[PBE+U] Co2Ga2SiO8 (C2/m, monoclinic): volume of the conventional unit cell (26 atoms) = 263.1 Å³
[GGA-PBEsol] Rb2PdBrCl2I (Amm2, orthorhombic): volume of the conventional unit cell = 486.0 Å³, number of atoms in the cell = 14